Calculated properties

Q: What does DFT-PBEsol give for SiTe2 [I-42d, no. 122] (remark: doubtful: two programs disagree under PBEsol)?
A: The mean linear thermal expansion coefficient at 300 K is 8.030 10⁻⁶/K and the mean Grüneisen parameter at 300 K is 0.318.

Q: What does DFT-PBEsol give for delafossite CuInO2 [R-3m] (remark: doubtful)?
A: The mean linear thermal expansion coefficient at 300 K is 3.375 10⁻⁶/K and the mean Grüneisen parameter at 300 K is 0.521.